[r2SCAN] Cu2SiTe3 (No. 36) (remark: doubtful): static k value = 13.7
[PBEsol] In2Ge2O7 (No. 96): static k value = 13.8
[r2SCAN] Rb2Zn(H2P2O7)2·2H2O (No. 2): static k value = 5.6
[PBEsol] TiSi2C3 (No. 156) (remark: doubtful): static k value = 16.9
[r²SCAN+rVV10] tin telluride SnTe (No. 62): static k value = 38.1 [observed: SnTe (Fm-3m): static permittivity 1770 (298 K, from infrared)]
[r2SCAN] indium gallium zinc oxide InGaZnO4 (No. 160), -3% [11-20] uniaxial strain: static k value = 10.5
[r2SCAN] Ge(SeO3)2 (Pa-3): static k value = 7.7
[PBEsol] YSF (No. 62): static k value = 11.8
[r²SCAN and r²SCAN+rVV10] ordered Mg0.25Cd0.75Te (No. 215): static k value = 9.5
[r²SCAN and HSE06] double perovskite Sr2YRuO6: static k value = 21.6
[r2SCAN] barium calcium tantalum oxide BaCaTa2O7 (No. 71): static k value = 45.7
[revPBE] rutile SnO2: static k value = 13.3 [observed: static permittivity 9 (ceramic)]
[r²SCAN and HSE06] samarium technetium oxide Sm2Tc2O7 (No. 227): static k value = 20.4
[r2SCAN] Sn2HfGeN4 (Cm), +1% uniaxial strain along [010]: static k value = 20.0
[PBEsol] ordered Ba0.25Sr0.5Ca0.25Se0.25S0.75 (No. 6): static k value = 14.3
[r²SCAN and r²SCAN+rVV10] In2Se2S (I41md): static k value = 7.9